Calculated properties

titanium nickel silicide (Ti3NiSi4) (Pm) by PBEsol → unit cell volume (Z = 1) 110.0 Å³
lead iron oxide (PbFe4O7) (C2/c) by HSE06 → conventional cell volume (Z = 4) 717.6 Å³
TaMo3Se6Te2 (P-6m2) by rev-vdW-DF2 → conventional cell volume 261.8 Å³, number of formula units Z 1
YBO3 (P21/m) by LDA → unit-cell volume 105.7 Å³, number of formula units Z 2, volume per atom 10.57 Å³
rock salt EuS (Fm-3m) by r²SCAN → volume of the unit cell 201.4 Å³, number of formula units Z 4
cubic perovskite KZnF3 by PBEsol → unit-cell volume (5 atoms) 66.30 Å³, volume per atom 13.26 Å³
FeRuGa intermetallic (P2_1/m) by MACE-MPA-0 (machine-learned potential) → volume of the conventional unit cell (6 atoms) 80.93 Å³
beryllium cadmium selenide (Be2CdSe3) (Cc) by PBEsol → volume of the unit cell 479.6 Å³, number of formula units Z 4
BaYCoMnO5 (Cm) by r2SCAN+U → conventional cell volume (Z = 2) 230.8 Å³
hafnium vanadium boride (HfVB2) (Pmn2_1) by r²SCAN → volume of the conventional unit cell 87.60 Å³, number of formula units Z 2
tin lead telluride (SnPb3Te4) (R3m) by PET-OMAD-S (machine-learned potential) → cell volume (hexagonal axes, Z = 3) 789.3 Å³
sodium molybdenum oxide (Na2Mo2O7) (Cmce) by r²SCAN → cell volume V (88 atoms) 1254 Å³, volume per atom 14.25 Å³
CuAu-ordered InGaSb2 by PET-OMAD-S (machine-learned potential) → cell volume (4 atoms) 126.0 Å³
Mo2RhAl intermetallic (Pmmm) by LDA → cell volume V 57.23 Å³, number of formula units Z 1
Cd6S5Se (P-3m1) by PET-OMAD-S (machine-learned potential) → conventional cell volume (Z = 1) 241.9 Å³
rubidium scandium indium iodide (RbScIn2I6) (R3) by r²SCAN → unit-cell volume (hexagonal axes, Z = 3) 1385 Å³
Ti2TaP6TeO24 (R3) by r2SCANh → unit cell volume (hexagonal axes) 2762 Å³, number of atoms in the cell 204, volume per atom 13.54 Å³
rock salt YAs (Fm-3m) by LDA → unit cell volume 184.2 Å³, number of formula units Z 4
In5P4As (R3m) by PBE+D3 → volume of the conventional unit cell (hexagonal axes, 30 atoms) 801.4 Å³
beta-Ge3N4 by PBEsol → unit cell volume (Z = 2) 173.4 Å³, volume per atom 12.38 Å³
La3Cd2Sn4 intermetallic (C2/m) by PBEsol → unit cell volume (Z = 2) 499.4 Å³, volume per atom 27.74 Å³
NbSn2 intermetallic (Fddd) by PBEsol → cell volume V (48 atoms) 1052 Å³
calcium erbium tantalum oxide (Ca2ErTaO6) (R3) by r²SCAN → unit cell volume (hexagonal axes, 30 atoms) 406.5 Å³
TaNi2Ga intermetallic (Fm-3m) by PET-OMAD-S (machine-learned potential) → unit cell volume 205.9 Å³, number of atoms in the cell 16